Q: What does BEEF-vdW give for AuSn2 in Pnnm (remark: doubtful: it relaxed to a cell whose proportions differ from the given one's by over 8%)?
A: The unit cell volume is 163.4 Å³ and the number of formula units Z is 2.

Task: estimate the GFN1-xTB (tight binding) result for beta-Ga₂O₃.
Answer: unit cell volume 223.6 Å³ and number of atoms in the cell 20

Task: estimate the r2SCAN+rVV10 result for Na₂MnCrTe₄ in P2/m, No. 10.
Answer: unit cell volume (8 atoms) 210.1 Å³

Q: What does DFT (r2SCAN) give for PdPt5Fe2 in I4/mmm (remark: not the ground state)?
A: The unit cell volume is 234.4 Å³ and the number of atoms in the cell is 16.

Task: estimate the DFT (LDA) result for Ac₂ZnSn in Fm3̄m, No. 225.
Answer: unit cell volume (Z = 4) 478.3 Å³

Task: estimate the optB86b-vdW result for chalcopyrite CdSnAs₂.
Answer: unit cell volume (Z = 4) 457.3 Å³

Q: What does DFT (r2SCAN) give for TiCoGe in P63/mmc (remark: doubtful: a missing or small moment may come from starting with too little spin, or none)?
A: The unit cell volume (6 atoms) is 79.20 Å³ and the volume per atom is 13.20 Å³.

Q: What does DFT (r2SCAN) give for Cu₅ZnSe in P4/mmm, No. 123?
A: The unit cell volume is 95.42 Å³ and the number of formula units Z is 1.